Simulation summary

With PET-MAD-S 1.6 (machine-learned potential), we obtain for MoW3Te8 (P-6m2) (remark: doubtful: it includes the strain energy of another functional's geometry) a formation energy of -0.13 eV per atom.
Calculations on MgV4S8 (P-1) with r²SCAN yield a formation energy of -1.21 eV per atom.